DFT results

[r²SCAN] Ir3Mg (Imm2), at 12 GPa: lattice constant a = 2.712 Å, lattice constant b = 8.685 Å, lattice constant c = 4.693 Å, density = 18.06 g/cm³, mean distance to the nearest neighbour = 2.629 Å, shortest distance from Ir to its first shell of neighbours = 2.620 Å
[PBEsol+DMFT] MnCuLaGe2 (I-4m2): largest lasting moment of a d shell in the paramagnet = 3.152 μB, largest instantaneous moment of a d shell = 3.376 μB
[r²SCAN] IrCrTi2 (P4/mmm), neutral Ir-on-Ti antisite defect, 32-atom cell, from the pure elements (remark: doubtful: the cells may be in different spin or electronic states, so their differences needn't come from the stated change): formation energy = -0.1 eV
[r²SCAN+rVV10] Bi3GaIn4 (C2/m): field gradient Vzz (Ga) = -7.31 ×10²¹ V/m², field gradient's asymmetry (Ga) = 0.61, quadrupole coupling size (Ga) = 30.2 MHz, highest NQR line (Ga) = 16.0 MHz
[r²SCAN+rVV10] BaCs2I2Cl2 (I4/mmm): electron density of states mass = 0.38 m_e, effective density of conduction states at 300 K = 5.8e+18 per cm³, distance to the next conduction band = 0.19 eV, hole mass = 4.9 m_e, hole density of states mass = 8.3 m_e, effective density of valence states at 300 K = 6e+20 per cm³
[HISS] RhTaBaO6 (P312) (remark: doubtful): calculated widest gap near the Fermi level = 1.846 eV
[HSE06] InGaZnO4 (P2/m), vacancy of O next to a vacancy of O, an ordered alloy: binding energy (positive if they attract) (v_O(0) + v_O(+2) → v_O–v_O(+2)) = 0.87 eV, binding energy (positive if they attract) (v_O(0) + v_O(0) → v_O–v_O(0)) = 0.15 eV
[SevenNet-0+D3(BJ) (machine-learned potential)] GaSeBr (P21/m) (remark: doubtful: it relaxed to a cell whose proportions differ from the given one's by over 8%; without LO-TO splitting): highest zone-center phonon = 305 cm⁻¹
[r²SCAN] Rh3Sb (Pm-3m): absorption of a small sphere in water (400 to 700 nm) = 7.4 μm²/μm³, absorption of a small sphere in water (700 to 1350 nm) = 2.0 μm²/μm³
[r²SCAN] SnAl4Ag3La2 (P-4m2): plasma frequency = 4.31 eV, rms Fermi velocity = 6.47 ×10⁵ m/s, resistivity times mean free path = 18.2 ×10⁻¹⁶ Ω m², lowest plasma frequency = 2.95 eV, highest plasma frequency = 4.85 eV, resistivity times mean free path along best axis = 14.8 ×10⁻¹⁶ Ω m²
[r²SCAN] Sc4Ge3O12 (P-1): lattice thermal conductivity in its best direction at 300 K by the Boltzmann equation in r2SCAN = 5.23 W/(m K)
[r²SCAN+rVV10 and r²SCAN] Ca2SiSe4 (Pnma): electron Frohlich coupling = 1.80, electron polaron binding = 59 meV, electron polaron mass = 1.4 m_e